First-principles data

* zinc-blende ZnSe (F-43m), Cl on Se's site next to a vacancy of Se: hybrid DFT (HSE06) binding energy Eb for (Cl_{Se}–V_{Se})••• from Cl_{Se}• + V_{Se}•• (positive if bound) -0.72 eV
* Ni₄PtZr (F-43m), at 2.5 GPa: N12 volume 12 Å³/atom
* Ba₆Bi₂NO (Fm-3m): r2SCAN+rVV10 average Bader charge of Ba 1.20 e, average Bader charge of Bi -1.91 e, average Bader charge of O -1.50 e, average Bader charge of N -1.88 e
* LiO₈W₂Y (P2/c): DFT (r2SCAN) percentage change in lattice constant a for a volume change of 1% 0.12, percentage b-axis strain at 1% volumetric strain 0.75, percentage lattice strain Δc/c at 1% volume dilatation 0.33
* C₆CoN₆Y (P6₃/mmc), hole carriers: r2SCAN + SOC (remark: The holes are so heavy that they may hop rather than move in bands, which the calculation assumes) thermopower S with 1e+18 carriers/cm³ at 300 K 717 uV/K, thermopower S with 1e+19 carriers/cm³ at 300 K 518 uV/K, thermopower S with 1e+20 carriers/cm³ at 300 K 320 uV/K, thermopower S with 1e+21 carriers/cm³ at 300 K 124 uV/K
* monoclinic CoGe (C2/m), at 600 K: DFT (r2SCAN) third-order force as a percentage of the second-order force for classical thermal displacements 25, four-phonon percentage of the total scattering rate of heat-carrying phonons 9, 100 × κC/(κP + κC) 18
* LaPtSn (P-62m): DFT (r2SCAN) electrical resistivity along the a axis at 300 K 78 uOhm cm, electrical resistivity along the c axis at 300 K 36 uOhm cm
* Au₃Ba₂BiIn₄ (P-4m2): DFT (r2SCAN) ε″ (interband, 0.5 eV) 73, ε″ (interband, 0.75 eV) 62, ε″ (interband, 1 eV) 43, ε″ (interband, 1.25 eV) 27, ε″ (interband, 1.5 eV) 25, ε″ (interband, 2 eV) 18
* ordered Y₃SbTe₁.₅Se₀.₅ (C2/m): r2SCAN+rVV10 stiffness coefficient c44 72.9 GPa, stiffness coefficient c55 31.4 GPa, stiffness coefficient c66 25.3 GPa, stiffness coefficient c15 20.3 GPa, stiffness coefficient c25 -10.7 GPa, stiffness coefficient c35 -8.7 GPa
* AgBi₄Te₇ (P-3m1): r2SCAN+rVV10 Drude plasma frequency 1.72 eV, square root of the mean-square Fermi velocity 2.64 ×10⁵ m/s, ρ0λ product 48.2 ×10⁻¹⁶ Ω m², minimum plasma energy ħω_p 1.19 eV, plasma frequency along the direction where it is highest 1.94 eV, product of bulk resistivity and mean free path (ρ0λ) along the optimal axis 39.7 ×10⁻¹⁶ Ω m²
* AuSbAs2 (C2/m): DFT (r2SCAN) shear modulus 35.3 GPa, Young's modulus E 91.1 GPa, Poisson coefficient 0.29, calculated density 8.63 g/cc, bulk modulus 69.8 GPa, AU 1.9
* AlCuTe₂ (Pm): r2SCAN + SOC (remark: The undoped crystal's own electrons and holes change the coefficient by 10 μV/K or more up to 10¹⁸ per cm³ at 900 K, and the second set's often at heavier doping and lower temperature too. Those values hang on the gap, and on giving electrons and holes the same relaxation time. r2SCAN usually makes a gap too narrow. HSE06 gives these bands a gap of 1.30 eV) undoped Seebeck coefficient at 600 K -92 uV/K, undoped Seebeck coefficient at 900 K -112 uV/K
* ScCo2Sn (I4/mmm), double counting: fixed, bands: pbesol, kelvin: 600: PBEsol+DMFT at 600 K with a fixed double counting, paramagnetic DMFT gap in the paramagnetic phase 0.0 eV, DFT+DMFT mass enhancement factor 1.88, coefficient of the T-linear electronic heat capacity per formula unit in DMFT 31.3 mJ/(mol K²), largest long-time local moment (z component, paramagnetic DMFT) 0.50 μ_B, maximum root-mean-square z component of the instantaneous local moment in DMFT 1.43 μ_B
* Cu₂Mg₈Ru (Immm): DFT (r2SCAN) Fermi-level DOS projected onto Ru 4d orbitals (per eV per Ru atom) 0.91, Fermi-level DOS projected onto Cu 3d orbitals (per eV per Cu atom) 0.044
* B₂F₈Sr (C2/m): DFT (r2SCAN) principal component of the electric field gradient at the strontium site -6.49 ×10²¹ V/m², Sr-site field-gradient asymmetry parameter 0.65, magnitude of the Sr quadrupole coupling constant 47.8 MHz, highest-frequency Sr NQR line 7.70 MHz, principal component of the electric field gradient at the boron site 0.085 ×10²¹ V/m², B-site field-gradient asymmetry parameter 0.96
* BNi₄Si (P4/mmm): RPA@r2SCAN formation energy from the elements -0.2 eV atom⁻¹
* BeCsSe₃Tb (Cmcm): hybrid DFT (HSE06) (remark: 4f levels left out) calculated min. direct gap 2.96 eV
* Cu₃KTe₂ (C2/m): HSE06 + SOC undoped Seebeck coefficient at 900 K -127 uV/K
* P₃PtSe₄Y₈ (R-3m): DFT (r2SCAN) Fermi-level DOS projected onto Y 4d orbitals (per eV per Y atom) 0.93, Fermi-level DOS projected onto Pt 5d orbitals (per eV per Pt atom) 0.13, Fermi-level DOS projected onto P 3p orbitals (per eV per P atom) 0.10, Fermi-level DOS projected onto Se 4p orbitals (per eV per Se atom) 0.091
* ordered Ga₀.₈Al₀.₂Sb (R3m), Mg on the Ga site (Mg_{Ga}), site 3a at 0 0 0.2, in the growth that favours it most: r2SCAN+rVV10 with HSE06 band edges formation energy ΔEf with the Fermi level at the center of the bandgap 0.32 eV
* AlB₈O₃Sc₆ (P-3m1): DFT (r2SCAN) volume 10 Å³/atom
* Ge₂In₆O₉Pt (Fm-3m), Cr on the Pt site (Cr_{Pt}), in the growth that favours it most: r2SCAN with HSE06 band edges formation energy ΔEf with the Fermi level at the center of the bandgap 3.74 eV
* C₁₄H₂₀Br₂O₂ (P2₁/c): hybrid DFT (HSE06) calculated energy gap 4.3 eV
* AgBaIn₄ (Cmcm): DFT (r2SCAN) electron occupation of the 5p subshell per barium atom 5.9, band center ε_5p − EF of occupied Ba states -13.79 eV, electron occupation of the 4d subshell per silver atom 9.7, band center ε_4d − EF of occupied Ag states -5.39 eV, electron occupation of the 5s subshell per indium atom 1.3, band center ε_5s − EF of occupied In states -5.13 eV
* InLa₆Se₅ (C2/m): r2SCAN+rVV10 Fermi-level DOS projected onto La 5d orbitals (per eV per La atom) 0.62, Fermi-level DOS projected onto La 4f orbitals (per eV per La atom) 0.14, Fermi-level DOS projected onto In 5s orbitals (per eV per In atom) 0.002, Fermi-level DOS projected onto In 5p orbitals (per eV per In atom) 0.48, Fermi-level DOS projected onto Se 4p orbitals (per eV per Se atom) 0.061
* IrSe₂ (Pnma): r2SCAN + SOC (remark: The undoped crystal's own electrons and holes change the coefficient by 10 μV/K or more up to 10²¹ per cm³ at 300 K, up to 10²¹ at 600 K and up to 10²¹ at 900 K, and the second set's often at heavier doping and lower temperature too. Those values hang on the overlap, and on giving electrons and holes the same relaxation time. r2SCAN can close a real gap. HSE06 gives these bands no gap) undoped conductivity σ along lattice vector c divided by scattering time τ at 300 K 15 ×10¹⁸ per Ω m s, undoped conductivity σ along lattice vector c divided by scattering time τ at 600 K 18 ×10¹⁸ per Ω m s, undoped conductivity σ along lattice vector c divided by scattering time τ at 900 K 23 ×10¹⁸ per Ω m s
* AuF₆Pd (P-1): DFT (r2SCAN) total magnetic moment per atom 0.0 μ_B/atom
* (21-34)-oriented InO₆Y₃ surface (R-3), top layer Y₂O₂, then O: DFT (r2SCAN) filled surface-state level above Ev 0.84 eV, energy separation of unfilled surface states below the conduction-band bottom 0.64 eV, isotropic surface stress f (tensile positive) 0.3 N/m
* B₂IrO₆Rh (R-3): DFT (r2SCAN) atomization energy per atom with SOC 5.80 eV atom⁻¹
* monoclinic double perovskite CaMoO₆Sr₂: derived from the RPA on formation and cohesion (on r2SCAN's orbitals) E_form(RPA) normalised by the number of O atoms -4.79 eV
* Ag₅InSn (C2/c): DFT (r2SCAN) Drude plasma frequency 5.85 eV, square root of the mean-square Fermi velocity 9.93 ×10⁵ m/s, ρ0λ product 15.1 ×10⁻¹⁶ Ω m², minimum plasma energy ħω_p 5.17 eV, plasma frequency along the direction where it is highest 6.35 eV, product of bulk resistivity and mean free path (ρ0λ) along the optimal axis 13.6 ×10⁻¹⁶ Ω m²
* B₂Se₇Tl₂ (C2/c): r2SCAN+rVV10 shear modulus 9.0 GPa, Young's modulus E 24.0 GPa, Poisson coefficient 0.34, calculated density 5.82 g/cc, bulk modulus 22.2 GPa, AU 4.4